Computed values

DFT (r2SCAN) run on ZrAuAl intermetallic (P6₃mc, No. 186) finished: N(EF) with SOC = 0.26 per eV per atom
DFT (r2SCAN) run on Cu₃Te₂S (Cmcm, No. 63) finished: CIE L* = 63, a* = 3, colour coordinate b* = 9, CIELAB chroma C* = 10
r2SCAN+rVV10 run on C₇H₄Cl₂N₄ (P2₁/c, No. 14) finished: calculated energy gap = 3.21 eV
hybrid DFT (HSE06) run on SrMg2Pt (R3m), (11-20) surface, 11.5 Å film finished: WF = 3.16 eV
DFT (r2SCAN) run on PbAl₂O(BO₃)₂ (R32, No. 155) finished: volume = 14.2 Å3/atom
MACE-MPA-0 (machine-learned potential) run on Nb₂RuCo₃ intermetallic (R3̄m, No. 166) finished: volume = 13.4 Å3/atom
DFT (r2SCAN) run on chromium aluminum carbide (Cr₃AlC₂) (P6₃/mmc, No. 194) finished: ε″ (interband, 3 eV) = 14, ε″ (interband, 5 eV) = 11
DFT (r2SCAN) run on thorium osmium silicide (ThOs₂Si₂) (I4/mmm, No. 139) finished: unscreened Drude plasma energy = 4.30 eV, minimum Drude plasma frequency over polarization directions = 3.52 eV, first (lowest) plasmon energy = 17.77 eV, fraction of incident sunlight absorbed by an opaque specimen = 52 %, daylight transmittance of a 10 nm film = 35 %, spectral width of the hyperbolic regime = 0.00 eV
DFT (LDA) run on BiOI, sheet (remark: doubtful: it includes the strain energy of another functional's geometry) finished: E_f = -1.27 eV/atom
r2SCAN+rVV10 run on amorphous Ag₃.₉Sb₃₃.₆Te₆₂.₅ (remark: a learned potential made the glass) finished: vibrational specific heat (harmonic, T = 500 K) = 0.198 J/g·K, vibrational specific heat (harmonic, T = 600 K) = 0.199 J/g·K
DFT (r2SCAN) run on Y₂RhAgAl₄ intermetallic (Amm2, No. 38) finished: intrinsic resistivity at 300 K = 34.7 μΩ·cm
DFT (r2SCAN) run on ZrTa₂Ru intermetallic (Immm, No. 71) finished: average interband contribution to Im(ε) in the 800–2500 nm range = 27
r2SCAN with HSE06 band edges run on Mg3TeO6 (R3), Al on Mg's site, site 3a at 0 0 0 (remark: further charges may be stable) finished: unpaired electron count at charge +1 = 0.00, unpaired electron count at charge 0 = 1
RPBE run on LiPd2ScTe2 (R-3m), (0001) surface finished: adsorption energy of atomic hydrogen at the GGA-RPBE level = 0.22 eV
DFT (r2SCAN) run on NiPtCu intermetallic (Imm2, No. 44) finished: R at λ = 450 nm = 58 %, R at λ = 550 nm = 64 %, R at λ = 633 nm = 68 %, R at λ = 650 nm = 68 %
HISS run on CdBeSSe (P3m1, No. 156) finished: electron effective mass = 0.29 m₀
DFT (r2SCAN) run on Ni3Pt2Ga2 (C2/m) finished: magnetisation μ0M = 0.15 T, electron spin polarisation at εF = -27 %
r2SCAN with HSE06 band edges run on AgCd2AlO4 (I-42m), Mg on Al's site (remark: further charges may be stable) finished: ZPL (e⁻ capture at q = 0) = 0.41 eV, relaxation energy for electron capture in charge state 0 = 0.56 eV, mean phonon energy ħω for electron capture at q = 0 = 50 meV, lower limit of the Huang-Rhys parameter for electron capture at q = 0 = 11.3, classical ΔEb for nonradiative electron capture at charge 0 = 0.01 eV
DFT (r2SCAN) run on SrGeF (R3̄m, No. 166) finished: hole effective mass in the ab plane = 3.0 m₀, hole effective mass along c = 0.51 m₀
PET-OMat-S (machine-learned potential) run on Zr₂Ti₂GeSi (P4mm, No. 99), +2% isotropic strain within the (001) plane finished: lowest ω_opt(Γ) (< 0 if imaginary) = 118.1 cm-1
r2SCAN + SOC run on zinc-blende AlAs (F-43m), electrons finished: max. power factor/τ (T = 300 K) = 8.4 ×10¹⁰ W/(m K² s), max. power factor/τ (T = 600 K) = 23 ×10¹⁰ W/(m K² s), max. power factor/τ (T = 900 K) = 47 ×10¹⁰ W/(m K² s)
DFT-PBEsol run on TiRh3 (Pm-3m), +1.8% shear strain between [110] and [001] finished: calculated energy gap = 0.00 eV; vs measured: unstrained TiRh3 (Pm-3m): band gap 0 eV (a metal, no gap)
PBEsol+U run on copper(II) metavanadate (CuV₂O₆) (P1̄, No. 2) finished: frequency ω of the strongest infrared-active mode = 511 cm-1, intensity of the strongest IR band = 3399 km/mol, infrared intensity sum = 10220 km/mol, max. polar LO freq. = 1001 cm-1
r2SCAN+rVV10 with HSE06 band edges run on Cmcm NbB(010) on Ia-3 Mg3P2(110) (remark: this method failed a lab check: a barrier's change between two metals on one substrate) finished: Schottky barrier Φn = 0.34 eV, Schottky barrier Φp = 1.89 eV
DFT (r2SCAN) run on LaNiRhSn₂ intermetallic (P4/nmm, No. 129) finished: N(EF) with SOC = 0.47 per eV per atom
DFT (r2SCAN) run on iron mononitride (FeN) (Pmmn, No. 59) (remark: With all its spins parallel, the crystal lies 230 meV per spin above this order in r2SCAN, which is far less than in the model. So its spins don't follow the model, and none of these values can be relied on) finished: paramagnetic Curie–Weiss temperature = -3350 K
DFT (r2SCAN) run on rubidium lithium zinc oxide (RbLiZn₃O₄) (Cm, No. 8) finished: ΔE(VB1–VB2) = 0.00 eV
DFT (r2SCAN) run on Sr₃Zn₃Ga₂ intermetallic (Cmcm, No. 63) finished: CIE L* = 80, a* = -1, colour coordinate b* = 6, CIELAB chroma C* = 6
DFT (r2SCAN) run on rubidium actinium uranium oxide (Rb₃AcU₂O₉) (P3̄m1, No. 164) finished: hole effective mass in the ab plane = 1.0 m₀, hole effective mass along c = 1.0 m₀
r2SCAN+U run on FeTi2O5 (C2/c), at 600 K finished: a-axis phonon thermal conductivity κph = 3.3 W/(m K), κph ∥ b = 3.4 W/(m K), κph ∥ c = 3.8 W/(m K)
hybrid DFT (HSE06) run on molybdenum germanide (Mo₇Ge) (Pm3̄, No. 200) finished: calculated energy gap = 0.00 eV
DFT (r2SCAN) run on tantalum antimonide (Ta₄Sb) (I4/m, No. 87) finished: CIE L* = 78, a* = -1, colour coordinate b* = -4, CIELAB chroma C* = 4